HfNb2IrO8(010) surface [#65], 10.2 Å thick / PBEsol+DMFT (remark: doubtful: the run may have ended in a false, metastable or unconverged electronic or spin state) / electronic specific-heat coefficient γ: 13.24 mJ/(mol K²)
CoAgCu2 [#160] / PBEsol+DMFT / electronic specific-heat coefficient γ: 56.36 mJ/(mol K²)
CaCo2Si2 [#139] / PBEsol+DMFT / electronic specific-heat coefficient γ: 5.525 mJ/(mol K²)
ZrNi7 [P-6m2] / PBEsol+DMFT / electronic specific-heat coefficient γ: 61.624 mJ/(mol K²)
Cu3Au-type Pd3Sn / PBEsol+DMFT / electronic specific-heat coefficient γ: 1.552 mJ/(mol K²)
Ru2Ni3 [#71] / PBEsol+DMFT / electronic specific-heat coefficient γ: 20.320 mJ/(mol K²)
MnAl6Si2 [P-62m] / PBEsol+DMFT / electronic specific-heat coefficient γ: 9.306 mJ/(mol K²)
VSn [#139] / PBEsol+DMFT / electronic specific-heat coefficient γ: 6.036 mJ/(mol K²)
TiNb2Mo3 [#65], biaxially strained by -0.75% in the (010) plane / PBEsol+DMFT / electronic specific-heat coefficient γ: 16.044 mJ/(mol K²)
V5S4 [#87] / PBEsol+DMFT / electronic specific-heat coefficient γ: 18.837 mJ/(mol K²)
Hf3FeIr2 [#123] / PBEsol+DMFT / electronic specific-heat coefficient γ: 21.072 mJ/(mol K²)
T′-lanthanum cuprate (La2CuO4) [#139] / PBEsol+DMFT / electronic specific-heat coefficient γ: 2.674 mJ/(mol K²)
V2CuAl [I4/mmm] / PBEsol+DMFT / electronic specific-heat coefficient γ: 8.808 mJ/(mol K²)
AgCu2GaSe4 [#121] / PBEsol+DMFT / electronic specific-heat coefficient γ: 16.632 mJ/(mol K²)
YMoB4 [#191] / PBEsol+DMFT / electronic specific-heat coefficient γ: 4.236 mJ/(mol K²)
Ti3Cu [#123] / PBEsol+DMFT / electronic specific-heat coefficient γ: 8.212 mJ/(mol K²)